Calculated properties

a learned potential, harmonic, at constant volume, without any electrons' part, on a structure that the potential relaxed and DFT didn't predicts that zirconium niobium carbide (ZrNb2C2) (R-3m) has a harmonic phonon heat capacity at 298 K calculated with a machine-learned potential of 95.0 J/(mol K).
r2SCAN+rVV10 gives amorphous Ga0.23La0.22Te0.55O1.78 (remark: a learned potential made the glass) a vibrational entropy at 300 K of 2.89 k_B per atom and a zero-point vibrational energy (ZPVE) of 61.4 meV atom⁻¹.
r2SCAN gives MnNi5Pt6 (Cmmm) an energy above hull (E_hull) of 13 meV atom⁻¹, a cohesive energy (E_coh) of 5.28 eV per atom, a Fermi-level density of states of 0.88 per eV per atom, a bare Sommerfeld coefficient of 25.0 mJ/(mol K²), a crystal density of 15.7 g cm⁻³ and a ΔE_f with SOC of -0.221 eV per atom.
PBEsol+DMFT gives CoTi2Cu2 intermetallic (P-3m1) an electronic specific heat coefficient of 15.380 mJ/(mol K²).
PBEsol+DMFT gives Zr3Hf2TiGeSi2 (Amm2) an electronic specific heat coefficient of 11.772 mJ/(mol K²).
PET-OMAD-S (machine-learned potential) predicts that ordered In0.5Al0.5S (I4/mcm) has a softest optical mode frequency at q = 0 (negative if unstable) of 24.76 cm^-1, an α_V/3 (300 K) of 17.33 ppm/°C, a linear thermal expansion coefficient perpendicular to the c axis at 300 K of 20.51 ppm/°C, a linear thermal expansivity along c at 300 K of 10.96 ppm/°C, an average Grüneisen parameter at 300 K of 1.114 and an isobaric heat capacity C_p at T = 300 K of 45.18 J/(mol K).
r2SCAN predicts that HfMnFeAl (F-43m) has an energy above hull (E_hull) of 100 meV atom⁻¹, a cohesive energy (E_coh) of 4.69 eV per atom, a Fermi-level density of states of 0.29 per eV per atom, a bare Sommerfeld coefficient of 2.76 mJ/(mol K²), a crystal density of 8.81 g cm⁻³ and a ΔE_f with SOC of -0.229 eV per atom.
r2SCAN predicts that palladium silver antimonide (Pd9Ag2Sb) (P4/mmm) has an energy above hull (E_hull) of 29 meV atom⁻¹, a cohesive energy (E_coh) of 3.92 eV per atom, a Fermi-level density of states of 0.68 per eV per atom, a bare Sommerfeld coefficient of 19.3 mJ/(mol K²), a crystal density of 11.42 g cm⁻³ and a ΔE_f with SOC of -0.154 eV per atom.
r2SCAN+rVV10 gives strontium calcium zinc arsenide (SrCaZnAs2) (Cmc21) a 50 K vibrational entropy of 20.0 J/(mol K), a 100 K vibrational entropy of 65.0 J/(mol K), a 200 K vibrational entropy of 135.5 J/(mol K), a 298 K vibrational entropy of 182.0 J/(mol K), a 600 K vibrational entropy of 267.0 J/(mol K) and a 1000 K vibrational entropy of 330.5 J/(mol K).
r2SCAN predicts that AgZn2In (Cm) has an energy above hull (E_hull) of 106 meV atom⁻¹, a cohesive energy (E_coh) of 1.99 eV per atom, a Fermi-level density of states of 0.27 per eV per atom, a bare Sommerfeld coefficient of 2.56 mJ/(mol K²) and a crystal density of 8.12 g cm⁻³.
r2SCAN gives cobalt palladium antimonide (Co3PdSb8) (P2/m) an energy above hull (E_hull) of 31 meV atom⁻¹, a cohesive energy (E_coh) of 3.37 eV per atom, a Fermi-level density of states of 0.26 per eV per atom, a bare Sommerfeld coefficient of 7.3 mJ/(mol K²), a crystal density of 8.27 g cm⁻³ and a ΔE_f with SOC of -0.149 eV per atom.
r2SCAN gives Au5Ga (P21/m) an energy above hull (E_hull) of 43 meV atom⁻¹, a cohesive energy (E_coh) of 3.36 eV per atom, a Fermi-level density of states of 0.25 per eV per atom, a bare Sommerfeld coefficient of 3.54 mJ/(mol K²), a crystal density of 16.66 g cm⁻³ and a ΔE_f with SOC of -0.035 eV per atom.